| crystal | symmetry | system | theory | remark | result | observed |
|---|---|---|---|---|---|---|
| tetragonal CaCdGa3 | #119 | - | PBEsol | - | calculated electronic band gap 0.00 eV | - |
| hexagonal Ba3SrGa4Si4 | #187 | - | HSE06 | - | bulk modulus B 54 GPa | - |
| Mg2HgCdSe4 | P31m | - | MS0 | - | hole effective mass (harmonic mean over directions) 0.315 mₑ | - |
| tetragonal Ni9Zn2Sb | #123 | Pb_Sb center, 1/4 substitution | r2SCAN | - | mean density of states in a window of roughly ±0.4 eV centred on E_F 0.761 states/eV per atom; spin polarization near the Fermi level -48.96 %; net magnetic moment of the simulation cell (spin only) 12.21 Bohr magnetons; largest atomic spin magnetic moment 0.556 Bohr magnetons | - |
| tetragonal Ta2Pt9Ag | #123 | - | r2SCAN | - | absorption cross section per particle volume (C_abs/V) for a small sphere immersed in water, 400 to 700 nm 8.4 μm²/μm³; absorption cross section per particle volume (C_abs/V) for a small sphere immersed in water, 700 to 1350 nm 2.5 μm²/μm³ | - |
| glassy Ga–Se (13 at.% Ga and 87 at.% Se) | - | - | r2SCAN with HSE06's shift | a learned potential made the glass | refractive index at a wavelength of 1550 nm 2.690 | - |
| cubic Co4InS8 | #216 | - | PET-OMat-S (machine-learned potential) | without LO-TO splitting | maximum zone-center phonon frequency (no LO-TO splitting) 395 cm⁻¹ | - |
| monoclinic UO2Cl2·H2O | #11 | - | r2SCAN+rVV10 | - | formation energy per atom -2.05 eV/atom | formation enthalpy = -381.8 kcal/mol for UO2Cl2(H2O) (298 K) |
| triclinic Cu3VO6 | #2 | - | r2SCAN | - | density ρ 5.04 g/cm³; energy above the convex hull of competing phases 26 meV per atom; cohesion energy 4.66 eV/atom | - |
| Mg6Ag10Ga | P-31m | - | r2SCAN | - | V/N 18.1 Å^3/atom | - |
| orthorhombic SrAg2AlS4 | #23 | - | r2SCAN | - | Fermi-level DOS projected onto Ag 4d orbitals (per eV per Ag atom) 0.36; Fermi-level DOS projected onto Sr 4d orbitals (per eV per Sr atom) 0.044; Fermi-level DOS projected onto Al 3p orbitals (per eV per Al atom) 0.035; Fermi-level DOS projected onto S 3p orbitals (per eV per S atom) 0.48 | - |
| tetragonal Ba3MgAg2 | #123 | - | PBEsol | - | mean density of states in a window of roughly ±0.4 eV centred on E_F 0.883 states/eV per atom | - |